Computed values

CrNiB3(010) (Cmcm), terminated by Ni over B by r²SCAN → outer atoms move out from slab middle (Ni) -0.14 Å
BaCaMg (Imma) by GGA-PBEsol → bulk modulus 17 GPa
Sn2Au4SbBi (I4/mmm) by GGA-PBEsol (remark: doubtful) → density of states within about 0.2 eV of the Fermi level 0.523 states/eV per atom
PtSiS (Pca2_1) by r2SCAN+SOC → undoped Seebeck coefficient with scattering by density of states (900 K) -668 μV/K
C12H28N2O4Pd (P-1) by HSE → calculated least direct gap 4.81 eV, calculated band gap with spin-orbit coupling 4.71 eV
Mn2Ga3 (P-3m1) by PBEsol+DMFT → largest lasting moment of a d shell in the paramagnet 1.848 μB, largest instantaneous moment of a d shell 2.586 μB
ordered SiTe1.5S0.5 (Cm), conduction electrons by r2SCAN+SOC (remark: The undoped crystal's own electrons and holes change the coefficient by 10 μV/K or more up to 10¹⁸ per cm³ at 900 K, and the second set's often at heavier doping and lower temperature too. Those values hang on the gap, and on giving electrons and holes the same relaxation time. r2SCAN usually makes a gap too narrow. HSE06 gives these bands a gap of 1.38 eV) → highest power factor over relaxation time (300 K) 3.2 ×10¹⁰ W/(m K² s), highest power factor over relaxation time (600 K) 9.1 ×10¹⁰ W/(m K² s), highest power factor over relaxation time (900 K) 17 ×10¹⁰ W/(m K² s)
Tl(0001) on CaMoO4(001) (scheelite structure) by r2SCAN+rVV10 (remark: this method failed a lab check: a work of adhesion's change between two substrates) → work of separation 0.33 J/m², work of adhesion (at most twice the metal's surface energy) 0.33 J/m², contact angle 107 degrees
Ba2AuSb (Fm-3m), holes by r2SCAN+SOC (remark: The undoped crystal's own electrons and holes change the coefficient by 10 μV/K or more up to 10¹⁹ per cm³ at 900 K, and the second set's often at heavier doping and lower temperature too. Those values hang on the gap, and on giving electrons and holes the same relaxation time. r2SCAN usually makes a gap too narrow. HSE06 gives these bands a gap of 0.90 eV) → Seebeck coefficient at 900 K (doping 1e+18 per cm³) 199 μV/K, Seebeck coefficient at 900 K (doping 1e+19 per cm³) 484 μV/K, Seebeck coefficient at 900 K (doping 1e+20 per cm³) 310 μV/K, Seebeck coefficient at 900 K (doping 1e+21 per cm³) 136 μV/K
C16H16N2OS (P-1) by r2SCAN+rVV10 → energy above hull 155 meV/atom, cohesive energy 5.00 eV/atom, density 1.35 g/cm³
ordered CuI0.5Cl1.5 (Pm) by r2SCAN+rVV10 shifted to the HSE06 gap → refractive index at long wavelengths 2.66, electronic permittivity 7.08, birefringence at long wavelengths 1.580, birefringence at 589 nm 3.669, onset of direct absorption at 1 per μm 1.46 eV
Y2(CN2)3 (R-3c) by r²SCAN → volume 16.2 Å³/atom
RuAl2 (I4/mmm), p-type carriers by r2SCAN+SOC (remark: The undoped crystal's own electrons and holes change the coefficient by 10 μV/K or more up to 10¹⁹ per cm³ at 300 K, up to 10²⁰ at 600 K and up to 10²⁰ at 900 K, and the second set's often at heavier doping and lower temperature too. Those values hang on the overlap, and on giving electrons and holes the same relaxation time. HSE06 gives these bands a gap of 0.45 eV) → highest power factor over relaxation time (300 K) 15 ×10¹⁰ W/(m K² s), highest power factor over relaxation time (600 K) 50 ×10¹⁰ W/(m K² s), highest power factor over relaxation time (900 K) 89 ×10¹⁰ W/(m K² s)
MoCr2Pt8 (C2/m) by r²SCAN → mean Bader charge (Mo) 1.30 e, mean Bader charge (Cr) 1.10 e, mean Bader charge (Pt) -0.44 e
AlSiTe3 (P-31m) by r2SCAN+rVV10 → calculated layer band gap 1.68 eV, calculated layer least direct gap 1.74 eV, calculated layer band gap with spin-orbit coupling 1.47 eV
amorphous Si0.75Zr0.25O0.58N0.947 by r2SCAN+rVV10 (remark: a learned potential made the glass) → harmonic heat capacity (100 K) 0.177 J/(g K), harmonic heat capacity (150 K) 0.300 J/(g K), harmonic heat capacity (200 K) 0.408 J/(g K), harmonic heat capacity (250 K) 0.500 J/(g K), harmonic heat capacity (300 K) 0.576 J/(g K), harmonic heat capacity (400 K) 0.687 J/(g K)
Be3Fe4Si3O12Se (P2) by r2SCAN+U → mean Bader basin volume (Be) 1.4 Å³, mean Bader basin volume (Fe) 12.5 Å³, mean Bader basin volume (Si) 2.8 Å³, mean Bader basin volume (O) 15.3 Å³, mean Bader basin volume (Se) 36.3 Å³
CeCoGe (P4/nmm) by r²SCAN → absorption of a small sphere in water (400 to 700 nm) 17 μm²/μm³, absorption of a small sphere in water (700 to 1350 nm) 5.2 μm²/μm³
MgZn11Ga (C2/m) by r²SCAN (remark: metallic, and in good metals electrons carry most of the heat) → bulk over shear modulus 3.06, longitudinal sound speed 4.12 km/s, transverse sound speed 1.97 km/s, mean sound speed 2.21 km/s, Debye temperature 266 K, minimum lattice thermal conductivity 0.73 W/(m K)
SnReS4 (C2/m), in the SnReSe4 lattice by r²SCAN → calculated band gap 0.00 eV
CsRbCaH4 (I4mm) by r²SCAN → electron mass (in the ab plane) 0.53 m_e
ordered V3Sn0.5Ge0.5 (Pm-3) by r²SCAN → mean Bader basin volume (V) 12.2 Å³, mean Bader basin volume (Sn) 21.5 Å³, mean Bader basin volume (Ge) 18.7 Å³
Ru(TeO3)2 (P2_1/c) by r²SCAN → field gradient Vzz (Ru) 18.8 ×10²¹ V/m², field gradient's asymmetry (Ru) 0.07, quadrupole coupling size (Ru) 209 MHz, highest NQR line (Ru) 62.5 MHz, field gradient Vzz (Te) -42.4 ×10²¹ V/m², field gradient's asymmetry (Te) 0.08
ScAlO3 perovskite (Pnma) by r²SCAN → electronic permittivity 4.11, ionic permittivity 14.1, refractive index 2.03, birefringence 0.058, reflectance below the gap 0.115, electronic polarisability 5.64 Å³ per formula unit